Calculated properties

Calculations on LiH4WNS4 [I-4] with optPBE-vdW (remark: without LO-TO splitting) yield a top zone-centre optical mode of 3253 1/cm.